First-principles data

Within r2SCAN, MnTi4Hf [C2/m, no. 12] is found to have a lightness (L*) of 80, a colour parameter a* of -1, a b* value of 0.00 and a C* of 1.